Computed values

r2SCAN meta-GGA predicts that ScRu3Ga2 (Cmmm) has a reflectance (450 nm) of 46 %, a reflectance (550 nm) of 42 %, a reflectance (633 nm) of 42 % and a reflectance (650 nm) of 43 %.

r2SCAN+rVV10 predicts that Bi<sub>2</sub>NSr<sub>4</sub> (I4/mmm) has a reflectance (450 nm) of 28 %, a reflectance (550 nm) of 21 %, a reflectance (633 nm) of 16 % and a reflectance (650 nm) of 14 %.

r2SCAN meta-GGA predicts that CuMg<sub>3</sub>Sr (P2<sub>1</sub>/m) has a reflectance (450 nm) of 71 %, a reflectance (550 nm) of 74 %, a reflectance (633 nm) of 76 % and a reflectance (650 nm) of 76 %.

r2SCAN meta-GGA gives Au<sub>2</sub>MgY<sub>2</sub> (P4/mbm) a reflectance (450 nm) of 53 %, a reflectance (550 nm) of 52 %, a reflectance (633 nm) of 58 % and a reflectance (650 nm) of 62 %.

r2SCAN meta-GGA gives LaPdZn2Si (Imm2) a reflectance (450 nm) of 46 %, a reflectance (550 nm) of 51 %, a reflectance (633 nm) of 56 % and a reflectance (650 nm) of 58 %.

r2SCAN meta-GGA gives BaMg2Ir2 (I4/mmm) a reflectance (450 nm) of 53 %, a reflectance (550 nm) of 57 %, a reflectance (633 nm) of 54 % and a reflectance (650 nm) of 54 %.

r2SCAN meta-GGA predicts that Eu<sub>2</sub>P<sub>2</sub>Zn (Cmc2<sub>1</sub>) has a reflectance (450 nm) of 35 %, a reflectance (550 nm) of 31 %, a reflectance (633 nm) of 28 % and a reflectance (650 nm) of 28 %.

r2SCAN meta-GGA predicts that Au<sub>2</sub>Ca<sub>3</sub>Si<sub>4</sub> (C2/m) has a reflectance (450 nm) of 40 %, a reflectance (550 nm) of 42 %, a reflectance (633 nm) of 42 % and a reflectance (650 nm) of 41 %.

r2SCAN meta-GGA gives Ag<sub>3</sub>ScZn<sub>8</sub> (P3m1) a reflectance (450 nm) of 58 %, a reflectance (550 nm) of 62 %, a reflectance (633 nm) of 65 % and a reflectance (650 nm) of 65 %.

r2SCAN meta-GGA predicts that Heusler Cu<sub>2</sub>InLa has a reflectance (450 nm) of 46 %, a reflectance (550 nm) of 60 %, a reflectance (633 nm) of 67 % and a reflectance (650 nm) of 67 %.

r2SCAN meta-GGA predicts that GaNb<sub>2</sub>Rh<sub>9</sub> (P4/mmm) has a reflectance (450 nm) of 68 %, a reflectance (550 nm) of 62 %, a reflectance (633 nm) of 64 % and a reflectance (650 nm) of 64 %.

r2SCAN meta-GGA predicts that Au<sub>3</sub>Ca (P6<sub>3</sub>/mmc) has a reflectance (450 nm) of 50 %, a reflectance (550 nm) of 70 %, a reflectance (633 nm) of 75 % and a reflectance (650 nm) of 75 %.

r2SCAN meta-GGA gives Ga<sub>3</sub>Ir<sub>2</sub>La<sub>3</sub> (C2/m) a reflectance (450 nm) of 49 %, a reflectance (550 nm) of 52 %, a reflectance (633 nm) of 55 % and a reflectance (650 nm) of 55 %.

r2SCAN meta-GGA gives ZrNiGa2 (Cmcm) a reflectance (450 nm) of 46 %, a reflectance (550 nm) of 50 %, a reflectance (633 nm) of 51 % and a reflectance (650 nm) of 53 %.

r2SCAN meta-GGA gives ordered Ba<sub>0.5</sub>Sr<sub>0.5</sub>Au (P4/mmm) a reflectance (450 nm) of 16 %, a reflectance (550 nm) of 39 %, a reflectance (633 nm) of 49 % and a reflectance (650 nm) of 51 %.

r2SCAN meta-GGA predicts that AuCd<sub>4</sub>La<sub>2</sub>Rh (Amm2) has a reflectance (450 nm) of 56 %, a reflectance (550 nm) of 56 %, a reflectance (633 nm) of 52 % and a reflectance (650 nm) of 50 %.